Computed values

K2PbBe2F8 [R-3m] by PBE -> calculated band gap 5.57 eV
Ca2C3 [C2/m] by HSE06 -> calculated band gap 1.77 eV
TaNiOs2 [Ama2] by r2SCAN -> density 18.26 g/cm³, cohesive energy 7.41 eV/atom, states at Fermi level 0.64 per eV per atom
(NH4)3Si4H8Cl3 [P2] by r2SCAN -> density 1.35 g/cm³, energy above competing phases 37 meV/atom, cohesive energy 3.16 eV/atom